Calculated properties

r²SCANh predicts that CaCdO2 (space group P4/mmm) has a volume of the conventional unit cell (4 atoms) of 53.08 Å³ and a volume per atom of 13.27 Å³. r²SCAN gives Cu2LuSb2Sr (space group P-3m1) a volume of the conventional unit cell (Z = 1) of 140.3 Å³ and a volume per atom of 23.38 Å³. HSE gives CuGeAsSe (space group Pmn21) a volume of the conventional unit cell (Z = 2) of 175.8 Å³. r²SCAN+D3(BJ)-ATM gives Zr3Ti2N5 (space group I4/mmm) a volume of the conventional unit cell of 222.0 Å³ and a number of formula units Z of 2. r²SCAN+rVV10 gives ZnScInSe4 (space group P21/m) a volume of the conventional unit cell of 361.1 Å³, a number of atoms in the cell of 14 and a volume per atom of 25.79 Å³. SevenNet-0 (machine-learned potential) gives Al2NiRh (space group P4/mmm) a volume of the conventional unit cell (4 atoms) of 51.80 Å³. PET-MAD-S 1.6 (machine-learned potential) gives GeSb2Se2Te2 (space group I-4m2) a volume of the conventional unit cell of 414.1 Å³ and a number of formula units Z of 2. LDA gives barium hydride iodide (space group P4/nmm) a volume of the conventional unit cell (6 atoms) of 160.8 Å³. r²SCAN predicts that calcium zinc oxysulfide (space group P63mc) has a volume of the conventional unit cell of 138.0 Å³ and a number of formula units Z of 2. r²SCAN predicts that Ca3O4Zn (space group Cmmm) has a volume of the conventional unit cell (16 atoms) of 203.3 Å³. GFN1-xTB (tight binding) gives ordered AlP0.6As0.4 (space group I-4m2) a volume of the conventional unit cell (20 atoms) of 429.2 Å³. HSE gives K2LiSb (space group Cmcm) a volume of the conventional unit cell of 570.9 Å³, a number of atoms in the cell of 16 and a volume per atom of 35.68 Å³. LDA predicts that Mo3Ta (space group P4/mmm) has a volume of the conventional unit cell of 62.06 Å³ and a number of formula units Z of 1. vdW-DF2 predicts that In2Sn7 (space group P-31m) has a volume of the conventional unit cell (9 atoms) of 296.7 Å³. r²SCAN gives gadolinium sulfofluoride (space group P4/nmm) a volume of the conventional unit cell of 100.9 Å³ and a number of atoms in the cell of 6. r²SCAN+rVV10 predicts that As2BiTe3Y6 (space group C2/m) has a volume of the conventional unit cell (24 atoms) of 668.6 Å³. r²SCAN predicts that CdIn2Pd3Y3 (space group Amm2) has a volume of the conventional unit cell (18 atoms) of 392.0 Å³. GGA-PBE gives tetrarooseveltite (bismuth(III) arsenate) a volume of the conventional unit cell (Z = 4) of 322.5 Å³. r²SCAN0 gives AlB2N3 (space group P3m1) a volume of the conventional unit cell (Z = 1) of 43.59 Å³. r²SCAN gives AlBeGaSe4 (space group I-4) a volume of the conventional unit cell (Z = 2) of 315.0 Å³. GGA-PBE gives Bi2Na3 (space group C2/c) a volume of the conventional unit cell (Z = 4) of 628.3 Å³. r²SCAN predicts that Ba2Os3Si5 (space group Ibam) has a volume of the conventional unit cell (Z = 4) of 746.8 Å³. LDA predicts that zirconium orthosilicate (space group P-4m2) has a volume of the conventional unit cell (Z = 1) of 58.37 Å³ and a volume per atom of 9.728 Å³. GGA-PBEsol gives AlCa2Pt2 (space group Immm) a volume of the conventional unit cell (Z = 2) of 208.0 Å³.